Sr2PbHfO6 (Fm-3m, cubic) by MACE-MPA-0 (machine-learned potential) → unit-cell volume 594.6 Å³, number of atoms in the cell 40, volume per atom 14.86 Å³
Cu2ZrO5 (C2/m, monoclinic) by r2SCAN → unit-cell volume 397.8 Å³, number of atoms in the cell 32, volume per atom 12.43 Å³
BN (Fm-3m) by PBE → unit-cell volume (Z = 4) 43.04 Å³
RuFeS4 (P2/m, monoclinic) by PBEsol → unit-cell volume (6 atoms) 84.30 Å³, volume per atom 14.05 Å³